Q: What does HSE06 give for Cs2AlH5 [P4/mmm]?
A: The volume of the unit cell (8 atoms) is 158.4 Å³.

Q: What does PBEsol give for dicesium telluride (Cs2Te) [Fm-3m]?
A: The cell volume is 681.3 Å³ and the number of formula units Z is 4.

Q: What does PET-OMat-S (machine-learned potential) give for MgZn3Se2Te2 [P3m1]?
A: The volume of the unit cell is 441.3 Å³ and the number of formula units Z is 2.

Q: What does PBE+D3(BJ) give for Ga2SeS [Cm]?
A: The unit cell volume (32 atoms) is 735.3 Å³.

Q: What does HSE06 give for BaIn6Sn2 [P4/mmm]?
A: The unit-cell volume is 268.3 Å³ and the number of atoms in the cell is 9.

Q: What does LDA give for SrAg2GaGe [I4mm]?
A: The cell volume V is 203.8 Å³ and the number of atoms in the cell is 10.

Q: What does PET-OMat-S (machine-learned potential) give for LaAlO [P4/nmm]?
A: The unit-cell volume is 135.7 Å³ and the number of formula units Z is 2.

Q: What does GFN1-xTB (tight binding) give for Al3P2As [Cc]?
A: The unit-cell volume (Z = 4) is 513.9 Å³ and the volume per atom is 21.41 Å³.

Task: estimate the PBEsol result for Co3Pd [P-6m2].
Answer: unit-cell volume 46.55 Å³ and number of formula units Z 1

Q: What does PET-OMat-S (machine-learned potential) give for VFeSb [F-43m]?
A: The unit cell volume is 193.9 Å³, the number of atoms in the cell is 12 and the volume per atom is 16.15 Å³.

Q: What does r2SCAN give for Sc3IrIn3Sn2 [P-62m]?
A: The volume of the unit cell (9 atoms) is 199.0 Å³.

Task: estimate the r2SCAN+rVV10 result for C9H13N5O6 [P-1].
Answer: unit cell volume 566.3 Å³ and number of atoms in the cell 66

Task: estimate the r2SCAN result for Pd2AuSn2 [P3m1].
Answer: cell volume V (Z = 1) 97.65 Å³

Q: What does PET-OMat-S (machine-learned potential) give for Hf4CoAg [P4/mmm]?
A: The unit cell volume is 115.2 Å³ and the number of atoms in the cell is 6.

Q: What does PBE give for TiRu3CN3 [P3m1]?
A: The volume of the conventional unit cell (Z = 1) is 83.24 Å³.

Q: What does r2SCAN give for iron monoarsenide (FeAs) [P6_3/mmc]?
A: The unit cell volume (Z = 2) is 60.28 Å³.